SrNiSi2O6 (C2/c) / r2SCAN+U and HSE06 / strongest IR peak position 856 cm-1 / intensity of the strongest IR band 1078 km/mol / infrared intensity sum 6853 km/mol / highest LO frequency of the IR-active modes 1114 cm-1
Zr3IrS (No. 63) / r²SCAN / 11 component of the elastic stiffness tensor in Voigt notation 231 GPa / 12 component of the elastic stiffness tensor in Voigt notation 112 GPa / 13 component of the elastic stiffness tensor in Voigt notation 96.3 GPa / 22 component of the elastic stiffness tensor in Voigt notation 182 GPa / 23 component of the elastic stiffness tensor in Voigt notation 103 GPa / 33 component of the elastic stiffness tensor in Voigt notation 236 GPa
Ba2PtSi (No. 11) / r²SCAN / Ba-5d N(EF) per eV per Ba atom 0.51 / Pt-5d N(EF) per eV per Pt atom 0.20 / Si-3p N(EF) per eV per Si atom 0.35
SrSc2S4 (No. 62), samarium atom occupying a strontium lattice site, in the growth that favours it most / r2SCAN with HSE06 band edges / formation energy at the VBM for charge state +1 -1.92 eV / formation energy at the VBM for charge state 0 0.38 eV